Within r2SCAN+rVV10, hexagonal CaLaAu2Sb2 [P6_3/mmc] is found to have a product of resistivity and electron mean free path along the least favourable axis of 44.7 ×10⁻¹⁶ Ω m².
Within DFT-r2SCAN, tetragonal La4AgZn3 [P4/mmm] is found to have a product of resistivity and electron mean free path along the least favourable axis of 30.7 ×10⁻¹⁶ Ω m² and a spin polarization of the current of -6 %.
LaAuGe2 [Cmcm] was studied in DFT-r2SCAN, where its product of resistivity and electron mean free path along the least favourable axis equals 35.7 ×10⁻¹⁶ Ω m².
Within DFT-r2SCAN, Sr3Ni4As4 [Immm] is found to have a product of resistivity and electron mean free path along the least favourable axis of 28.7 ×10⁻¹⁶ Ω m².